Calculated properties

When Ti3Mo2SiC4 in P63/mmc is calculated with r2SCAN, the total spin moment per formula unit is 0.00 μB.